First-principles data

crystal & symmetry & system & method & surface ionization energy [eV] \\
\hline
(1 0 0)-oriented Ba$_{3}$In$_{3}$N$_{5}$ surface & C2/c & - & r2SCAN meta-GGA & 2.3 \\
(1 3 0)-oriented Ca$_{3}$As$_{4}$ surface & Fdd2 & Ca (out of 3 Ca) termination above a half-occupied layer of As and 2 As, from the bulk band edges & HSE06 hybrid DFT & 3.8 \\
(0001)-oriented SrRu$_{2}$O$_{6}$ surface & P$\bar{3}$1m & - & r2SCAN meta-GGA & 3.5 \\
(0001)-oriented CaAs$_{2}$O$_{6}$ surface & P$\bar{3}$1m & a half-occupied layer of Ca termination above 3 O, from the bulk band edges & r2SCAN meta-GGA & 4.9 \\
(0001)-oriented Ca$_{3}$(BO$_{3}$)$_{2}$ surface & R$\bar{3}$c & BO$_{3}$ termination above 3 Ca, from the bulk band edges & HSE06 hybrid DFT & 6.5 \\
(1 1 0)-oriented LaCN$_{2}$F surface & P2$_{1}$/m & 9.4 Å slab & DFT (PBEsol) & 5.3 \\
(1 0 0)-oriented Gd$_{2}$Ti$_{2}$O$_{7}$ surface & Cmc2$_{1}$ & Gd$_{2}$Ti$_{2}$O$_{7}$ termination above Gd$_{2}$Ti$_{2}$O$_{7}$, from the bulk band edges & r2SCAN meta-GGA & 5.7 \\
(1 0 0)-oriented Sr$_{2}$Ni(PO$_{4}$)$_{2}$ surface & P2$_{1}$/c & SrO termination above O, from the bulk band edges & r²SCAN+U & 5.7 \\